According to DFT-PBEsol, C2Hf3Hg2N2Zr2 (R-3m) has a unit-cell volume (hexagonal axes) of 480.8 Å³, a number of atoms in the cell of 33 and a volume per atom of 14.57 Å³. At the optPBE-vdW level, HfTiZr2S6Se2 (Cm) shows a unit-cell volume of 562.8 Å³ and a number of formula units Z of 2. At the DFT-PBEsol level, T-phase BFO (remark: not the ground state) shows a unit-cell volume of 65.53 Å³ and a number of atoms in the cell of 5. According to DFT-HSE06, Al2TeS2 (I41md) has a unit-cell volume (Z = 4) of 515.0 Å³ and a volume per atom of 25.75 Å³. At the r2SCAN+rVV10 level, MnRh2 (C2/m) (remark: not the ground state) shows a unit-cell volume (12 atoms) of 164.3 Å³ and a volume per atom of 13.69 Å³. According to DFT-r2SCAN, Cs2Se4TlV (I-42m) has a unit-cell volume of 576.3 Å³ and a number of formula units Z of 2. At the DFT-PBE level, CoNiSi (P-62m) shows a unit-cell volume (Z = 3) of 101.7 Å³. According to HSEsol, Ta2TiSi3C6 (P3m1) has a unit-cell volume of 141.9 Å³ and a number of formula units Z of 1. According to DFT (LDA), BiGaInP (P2221) has a unit-cell volume of 218.7 Å³ and a number of formula units Z of 2. According to TM, CsCl-type AlMo has a unit-cell volume of 29.95 Å³ and a number of formula units Z of 1. According to DFT-r2SCAN, Al3B2 (Pn-3m) has a unit-cell volume (Z = 2) of 135.4 Å³ and a volume per atom of 13.54 Å³. At the r2SCANh level, RuCd2H6 (Fm-3m) shows a unit-cell volume of 323.3 Å³ and a number of formula units Z of 4.